DFT results

Within r²SCAN, glassy Fe54Co24B22 (remark: a learned potential made the glass; this method failed its lab check) is found to have a lattice thermal conductivity at 300 K of 0.89 W/m-K.
HoGaO3 (Pnma) (at T = 300 K) was studied in r²SCAN, where its phononic part of the thermal conductivity equals 7.0 W/m-K, its lattice thermal conductivity κ_pure of isotopically pure material equals 7.0 W/m-K, its κL at 100 nm grain size equals 4.5 W/m-K, its lattice contribution to the thermal diffusivity equals 2.3 mm²/s, its CV/V equals 2.99 MJ/(m³ K) and its specific-heat-weighted anharmonic phonon linewidth in percent of frequency equals 2.2.
FrMo(SO4)2 (P-3) was studied in r2SCAN+U, where its saturation magnetic polarisation Js equals 0.18 T.
Cr2PdAu8 (Immm) was studied in r²SCAN, where its DOS at EF with SOC equals 0.32 per eV per atom.
RbNa5As2 (Immm) was studied in MACE-MPA-0 (machine-learned potential), where its V/N equals 32 Å^3/atom.
An Al-on-Si substitution in TiNi2Si2 (I4/mmm) (Al doping level: 10%) was studied in r²SCAN, where its lattice parameter along the a axis equals 3.591 Å, its length of lattice vector c equals 9.961 Å, its mean distance between the dopant and its 5 nearest neighbours equals 2.309 Å and its ΔV_atom/V_atom equals 0.890 %.
Within SevenNet-l3i5 (machine-learned potential), AuSn2 (Fm-3m) is found to have a second-order elastic constant C11 of 65.12 GPa, a second-order elastic constant C12 of 53.60 GPa and a second-order elastic constant C44 of -2.67 GPa.
Within r2SCAN+rVV10, BaSnS2 (Pmc21) is found to have an energy above the ground-state hull of 9 meV per atom, an atomization energy per atom of 4.48 eV per atom, a ρ of 4.77 g/cm3 and a ΔHf (incl. SOC) of -1.517 eV per atom. As measured, BaSnS2 (monoclinic, P21/c) has a density of 4.6298 g/cm³ (X-ray density).